Computed values

Ir7Sc4As6 (Im-3m)
functional: DFT-r2SCAN
unit cell volume: 546.4 Å³
number of atoms in the cell: 34
volume per atom: 16.07 Å³